DFT results

Ca₃Ga₄Si₂ (C2/m), +2% uniaxial strain along [100], other dimensions held by GAM => near-Fermi-level density of states (DOS, window half-width ≈ 0.2 eV) 0.319 states/eV per atom
SnSeS (P3m1) by r2SCAN+D3(BJ) => V/N 24.6 Å3/atom
Co3Si (Pm-3m), -0.75% biaxial strain in the (111) plane by SevenNet-l3i5 (machine-learned potential) => lowest optical phonon frequency at Γ (imaginary shown as negative) 166.2 cm⁻¹
CsAuF₄ (P4/mmm) by DFT-r2SCAN => reflectivity at 589 nm 51.16 %, n(589 nm) 0.366, 589 nm extinction coefficient 1.063, n(193 nm) 1.161, 193 nm extinction coefficient 0.296
Zr2PdAu3 (P4mm) by DFT-r2SCAN => incompressibility 164 GPa
Zr₆CuAs₂ (P6̄2m) by TM => near-Fermi-level density of states (DOS, window half-width ≈ 0.2 eV) 0.904 states/eV per atom
C₆H₆N₄O₃Pb (P1̄), sulfur incorporated on the oxygen sublattice (SO), site 2i at 0.19 0.34 0.51 by r2SCAN+rVV10 with HSE06 band edges (remark: further charges may be stable) => zero-phonon line (ZPL) for electron capture at q = +1 2.89 eV, Franck–Condon shift for electron capture at charge +1 1.02 eV, avg. phonon energy (e⁻ capture at q = +1) 63 meV, classical electron capture barrier for charge state +1 0.85 eV, PL peak position for radiative electron capture by the +1 charge state 1.86 eV, luminescence band width at 300 K for capture of an electron by the defect with charge +1 0.65 eV
MnFe₂Zn (P4/mmm) by DFT-r2SCAN => bare plasma frequency ω_pl 5.94 eV, √⟨v_F²⟩ 5.32 ×10⁵ m/s, ρ_0 × λ 9.28 ×10⁻¹⁶ Ω m², ω_p,min 5.65 eV, maximum plasma frequency 6.07 eV, ρλ product along the best axis 8.39 ×10⁻¹⁶ Ω m²
CuNbS₃ (Pnma) by DFT-r2SCAN => ρ 3.94 g/cm³, energy relative to competing phases 37 meV atom⁻¹, cohesive energy 4.70 eV per atom
EuOBr (P4/nmm) by r2SCAN+rVV10 => energy barrier for interlayer sliding 9.01 meV/Å^2, sliding barrier ΔE_slide (larger value if there are two inequivalent gaps) 9.01 meV/Å^2
Zr₂AgAl₃ (R3̄m) by DFT-r2SCAN => shortest Ag–Al distance 2.64 Å, shortest Zr–Al distance 3.11 Å
Na₂MgGeBr₆ (R3) by DFT-HSE06 => calculated smallest direct gap 4.13 eV, calculated energy gap including spin-orbit interaction 3.90 eV
HgMnS2 (R-3m) by DFT-r2SCAN => V/N 22.1 Å3/atom
Dy₂Ni₂Al(101) surface (Immm), Al termination above Dy by DFT-r2SCAN => WF 3.78 eV
SnGe₃C₂ (P3m1), +1.6% biaxial strain in the (0001) plane, other dimensions held by DFT-PBEsol => lowest optical phonon frequency at Γ (imaginary shown as negative) 68.17 cm⁻¹
Rb₂LiCaCl₅ (Cmc2₁) by r2SCAN+rVV10 => unsigned quadrupole coupling constant (QCC) of Ca 1.75 MHz, highest pure quadrupole resonance frequency of calcium 0.344 MHz
infinite-layer SrCuO2 (P4/mmm), +6.75% shear strain between [110] and [001] by DFT-PBEsol => lowest optical phonon frequency at Γ (imaginary shown as negative) 132.0 cm⁻¹
R-3m RbNdSe2(10-11) on I-42d CuInSe2(110) by r2SCAN+rVV10 with HSE06 band edges (remark: 4f levels left out) => valence band offset E_v(RbNdSe₂) − E_v(CuInSe₂) -0.557 eV, conduction band offset E_c(RbNdSe₂) − E_c(CuInSe₂) 1.21 eV
Ga₅Al₃Sb₈ (Pm) by DD-r2SCANH => calculated widest DOS gap near the Fermi level E_F 0.911 eV, calculated HOMO-LUMO energy gap ΔE_HL 0.911 eV
CsRbSiTeSe2 (C2/m) by DFT-HSE06 => calculated smallest direct gap 2.71 eV, calculated energy gap including spin-orbit interaction 2.43 eV, calculated minimum direct band gap with spin-orbit coupling 2.56 eV
BaB₂S₆ (Cmce) by DFT-r2SCAN => optical dielectric constant 4.80, lattice contribution to the static dielectric constant 5.30, optical refractive index 2.19, refractive index anisotropy (Δn) 0.257, normal-incidence reflectance below the band gap 0.139, clamped-ion polarisability 25.8 Å³ per formula unit
SrCaCd2Sn2 (P3m1), on the lattice of SrCaZn2Sn2 by DFT-r2SCAN (remark: doubtful: it relaxed to a cell whose proportions differ from the given one's by over 8%) => lowest optical phonon frequency at Γ (imaginary shown as negative) 63.50 cm⁻¹
Fm3̄m Au(110) on I4/mmm Nd₂O₂Te(103) by r2SCAN+rVV10 with HSE06 band edges (remark: this method failed a lab check: a barrier's change between two metals on one substrate; 4f levels left out) => n-type Schottky barrier 0.970 eV, p-type Schottky barrier 1.20 eV
MgSiAsP (I2₁2₁2₁), carbon interstitial defect (Cᵢ) by the study of a defect (r2SCAN, against HSE06's band edges) => E_form (mid-gap Fermi level, growth conditions favoring the defect) 3.73 eV, midgap interstitial formation energy E_form relative to the elemental phase 3.41 eV
DyMoO₃ (Pnma) by r2SCAN+U => V/N 12.3 Å3/atom
MgMnAsO₆ (P3̄1c), at 600 K by r2SCAN+U (remark: metallic, and in good metals electrons carry most of the heat; the lattice part leaves out scattering by electrons, so may be too high) => κ_L along a 4.6 W/(m K), lattice thermal conductivity along the b axis 4.6 W/(m K), κ_lat (c axis) 2.4 W/(m K)
R-3m Sb2Te2Se(0001) on F-43m GaAs(111)A, fit 2 by r2SCAN+rVV10 => ideal work of separation (W_sep) 0.432 J/m2, shortest interatomic distance across the interface 3.07 Å, interface dipole potential step ΔV -0.395 eV
Hf2Ni2Cu2InAl (P-4m2) by DFT-r2SCAN => V/N 14.8 Å3/atom
BiInSb₂S₆ (Imm2) by PET-OMAD-S (machine-learned potential) => lowest optical phonon frequency at Γ (imaginary shown as negative) -83.11 cm⁻¹
LiCaVO₄ (Cmcm) by DFT-r2SCAN => vibrational Helmholtz free energy at 50 K 71 meV atom⁻¹, vibrational Helmholtz free energy at 100 K 70 meV atom⁻¹, vibrational Helmholtz free energy at 200 K 62 meV atom⁻¹, vibrational Helmholtz free energy at 298 K 46 meV atom⁻¹, vibrational Helmholtz free energy at 600 K -37 meV atom⁻¹, vibrational Helmholtz free energy at 1000 K -201 meV atom⁻¹
HfCu5Al7 (Imm2) by DFT-r2SCAN => optical absorption per unit volume of a small spherical particle in water between 400 and 700 nm 10 μm²/μm³, optical absorption per unit volume of a small spherical particle in water between 700 and 1350 nm 4.0 μm²/μm³
CuGe₂P₃ (Cc) by DFT-r2SCAN => electron effective mass m* along a direction tilted 34° from the reciprocal axis a* 0.14 m_0, electron effective mass along [010] 0.26 m_0, electron effective mass at 34° from the c axis 0.27 m_0